Computed values

Within r²SCAN+rVV10, TlPuCl<sub>4</sub> in #15 is found to have an electron effective mass m* of 27.00 m0.

the junction between SiGe (75% Ge) and SiGe (6.25% Ge), coherently strained to (001)-oriented Si was studied in HSE06 with spin–orbit coupling, where its conduction band offset of the second layer with respect to the first layer equals -0.255 eV, its valence band offset of the first layer with respect to the second layer equals 0.720 eV, its calculated energy gap of the first layer equals 0.608 eV and its calculated energy gap of the second layer equals 1.07 eV.

Within HSE06 hybrid DFT, Y<sub>2</sub>TeH<sub>4</sub> in #166 is found to have a K<sub>0</sub> of 78 GPa.

Within r²SCAN with HSE06's opening, amorphous SiO<sub>2</sub>/predominantly crystalline HfO<sub>2</sub> with an oxide layer of 50% gallium and 50% ytterbium (remark: a learned potential made the glass; 4f levels left out) is found to have a calculated band gap of the slab of 4.859 eV.

Cu<sub>2</sub>InSn in #38 was studied in r2SCAN meta-GGA, where its real dielectric function ε<sub>1</sub>(633 nm) equals -20 and its imaginary permittivity ε″ at 633 nm equals 25.

Y<sub>4</sub>Ni<sub>2</sub>AlGe<sub>4</sub> in #12 was studied in r2SCAN meta-GGA, where its plasma frequency equals 2.60 eV, its Fermi velocity v<sub>F</sub> (rms) equals 3.96 ×10⁵ m/s, its resistivity–mean free path product (ρλ) equals 30.4 ×10⁻¹⁶ Ω m², its smallest intraband plasma frequency equals 2.23 eV, its maximum plasma frequency equals 2.86 eV and its best-axis ρλ equals 25.5 ×10⁻¹⁶ Ω m².

Within PET-OMat-S (machine-learned potential), Cu<sub>4</sub>Al<sub>3</sub>GaGe<sub>4</sub> in #107 (remark: without LO-TO splitting) is found to have an ω<sub>max</sub>(Γ) of 295 1/cm.

Within r2SCAN meta-GGA, BaGa2Al2 in P4/nmm is found to have an unscreened Drude plasma energy of 4.00 eV, a minimum unscreened plasma energy over polarizations of 1.85 eV, a lowest plasmon energy of 12.04 eV, a solar absorptance of an opaque sample of 40 %, a luminous transmittance T<sub>lum</sub> for a 10 nm thin film of 14 % and a hyperbolic window width of 0.00 eV.

Within SevenNet-l3i5 (machine-learned potential), Ga<sub>2</sub>HfO<sub>5</sub> in #63 is found to have a formation enthalpy of -2.42 eV atom⁻¹.

Hg4SSeTe2 in I-42m (+2.4% [110] uniaxial strain) was studied in Stillinger-Weber (force field), where its mean atomic volume equals 30.2 Å³/atom.

Mo<sub>2</sub>Ru<sub>2</sub>CN in #44 was studied in mBEEF, where its density of states N(E) averaged over approximately E<sub>F</sub> ± 0.2 eV equals 0.650 states/eV per atom.

Within r²SCAN+rVV10, Tl<sub>2</sub>Zn<sub>2</sub>PuTe<sub>4</sub> in #12 is found to have a minimum Zn–Te interatomic distance of 2.64 Å, a minimum Pu–Te interatomic distance of 3.14 Å and a minimum Tl–Te interatomic distance of 3.48 Å.

Within the study of a defect in DD-RSH-CAM (with r²SCAN's lattice and size correction), antisite beryllium on the germanium sublattice (Be<sub>Ge</sub>) in Be<sub>2</sub>GeSiN<sub>4</sub> in #82 is found to have a donor ionisation energy E<sub>C</sub> − E<sub>D</sub> calculated with DD-RSH-CAM of 4.24 eV, an E<sub>A</sub> − E<sub>VBM</sub> of the defect (DD-RSH-CAM) of 1.51 eV and a distance of the deepest charge transition level from the closer band edge, calculated with DD-RSH-CAM of 2.33 eV.

Within spin-polarised G₀W₀@r²SCAN+U (with PBEsol+U's spin-orbit coupling added), TiV<sub>2</sub>O<sub>4</sub> in #74 (start: r²SCAN+U) is found to have a spin splitting of the conduction band edge (G0W0 on r2SCAN+U with SOC) of 0.21 eV and a SOC-corrected offset of the lowest empty d level above the CBM in one-shot GW starting from r2SCAN+U of 0.00 eV.

Within r2SCAN meta-GGA, Hf<sub>5</sub>CuSb<sub>3</sub> in #193 is found to have a root-mean-square displacement of Hf along one axis at 0 K of 0.031 Å, a root-mean-square displacement of Cu along one axis at 0 K of 0.044 Å and a root-mean-square displacement of Sb along one axis at 0 K of 0.033 Å.

Within r²SCAN+U, Ca2MnNbO6 in P21/m is found to have a conduction-band density-of-states effective mass of 3.9 m0, a CB effective density of states at 300 K of 2e+20 cm^-3, a splitting between the lowest CB and the next like-spin CB of 1.02 eV, a hole eff. mass of 5.8 m0, a valence band DOS mass of 5.6 m0 and a valence-band effective DOS at 300 K of 3.4e+20 cm^-3.